| Crystal | Symmetry | Method | g(E$_{F}$) [per eV per atom] |
|---|---|---|---|
| cubic SnNiCoZr | No. 216 | DFT-r2SCAN | 0.41 |
| orthorhombic Sn$_{3}$Pd$_{5}$Ba$_{2}$ | No. 72 | DFT-r2SCAN | 0.49 |
| tetragonal SnSc$_{2}$O$_{2}$ | No. 139 | DFT-r2SCAN | 0.17 |
| rhombohedral AuPt$_{8}$Ba$_{3}$ | No. 160 | DFT-r2SCAN | 0.67 |
| orthorhombic NiTaP$_{2}$ | No. 62 | DFT-r2SCAN | 0.26 |
| monoclinic Ti$_{2}$LiO$_{4}$ | No. 10 | r2SCAN+U | 0.064 |
| orthorhombic RhCo$_{2}$CaSi$_{2}$ | No. 74 | DFT-r2SCAN | 0.48 |
| Y3GeTe2 | C2/c | r2SCAN+rVV10 | 0.31 |
| orthorhombic BiTl$_{2}$SbS$_{4}$ | No. 74 | r2SCAN+rVV10 | 0.008 |
| tetragonal Zn$_{9}$CuRu$_{2}$ | No. 123 | DFT-r2SCAN | 0.38 |
| hexagonal ZrCaB$_{4}$ | No. 191 | DFT-r2SCAN | 0.28 |
| tetragonal YCa$_{4}$Te$_{5}$ | No. 139 | r2SCAN+rVV10 | 0.19 |
| La2Co3 | Immm | DFT-r2SCAN | 0.57 |
| orthorhombic Au$_{8}$Ag$_{2}$Ta | No. 71 | DFT-r2SCAN | 0.39 |
| Cr4Ni | Fmmm | DFT-r2SCAN | 0.56 |
| monoclinic Pd$_{3}$NiZrHf$_{2}$As$_{4}$ | No. 6 | DFT-r2SCAN | 0.10 |
| brownmillerite GaMnCa$_{2}$O$_{5}$ | No. 62 | r2SCAN+U | 0.056 |
| Nb5ZnB2 | I4/mcm | DFT-r2SCAN | 0.57 |
| orthorhombic Ru$_{3}$CoHf$_{4}$ | No. 47 | DFT-r2SCAN | 0.36 |
| La4Co2Cd3 | P2/m | DFT-r2SCAN | 0.74 |
| MgAg4Ga3 | C2/m | DFT-r2SCAN | 0.28 |
| monoclinic Ru$_{2}$La$_{2}$B$_{2}$C | No. 12 | DFT-r2SCAN | 0.45 |
| PtBi2Te | R-3m | r2SCAN+rVV10 | 0.48 |
| monoclinic AuPd$_{3}$Ba$_{3}$ | No. 12 | DFT-r2SCAN | 0.30 |